Simulation summary

gallium scandium aluminum nitride (GaSc2Al2N5) (C2/m, no. 12); GGA-PBEsol; unit cell volume 389.6 Å³; number of formula units Z 4; volume per atom 9.740 Å³
Sn7Nb12O44 (P-1); r²SCAN; unit cell volume (Z = 1) 769.2 Å³
ScNbN2I2 (P-6m2, no. 187); PBE+D3(BJ); unit cell volume 116.3 Å³; number of formula units Z 1
La-Ni-Cu-Zn compound LaNi3CuZn (P-6m2, no. 187); r²SCAN; unit cell volume 89.04 Å³; number of atoms in the cell 6; volume per atom 14.84 Å³
Mo-Ir compound MoIr (Cmmm, no. 65); HSE; unit cell volume 117.6 Å³; number of formula units Z 4; volume per atom 14.69 Å³
SrCaO2 (R-3m); r²SCAN+rVV10; unit cell volume (hexagonal axes) 183.4 Å³; number of atoms in the cell 12; volume per atom 15.28 Å³
lanthanum lutetium selenide (LaLuSe3) (Pnma, no. 62); PET-OMat-S+D3(BJ) (machine-learned potential); unit cell volume 531.5 Å³; number of atoms in the cell 20
Cd6S5Se (P-3m1, no. 164); PET-OMAD-S (machine-learned potential); unit cell volume (Z = 1) 241.9 Å³; volume per atom 20.15 Å³
yttrium fluoride (YF3) (Pm-3m, no. 221); PET-OMat-S (machine-learned potential); unit cell volume 83.68 Å³; number of atoms in the cell 4; volume per atom 20.92 Å³
Cs2BeO2 (P21/c); r²SCAN; unit cell volume (Z = 4) 444.4 Å³
Al2SnI4Br2 (P1, no. 1); rev-vdW-DF2; unit cell volume (9 atoms) 342.0 Å³; volume per atom 38.00 Å³
La-U-Ru compound La3URu3 (R3c, no. 161); r²SCAN; unit cell volume (hexagonal axes) 1102 Å³; number of atoms in the cell 42; volume per atom 26.24 Å³
La-Co compound LaCo3 (Pmmn, no. 59); r²SCAN; unit cell volume (8 atoms) 144.2 Å³; volume per atom 18.03 Å³
hafnium platinum silicide (HfPtSi) (Pnma, no. 62); GGA-PBEsol; unit cell volume 190.1 Å³; number of formula units Z 4; volume per atom 15.84 Å³
rubidium titanium selenide (RbTiSe2) (R-3m, no. 166); r²SCAN+rVV10; unit cell volume (hexagonal axes, Z = 3) 299.6 Å³
AlB2-type TaB2 (P6/mmm); rSCAN; unit cell volume 27.33 Å³; number of formula units Z 1; volume per atom 9.109 Å³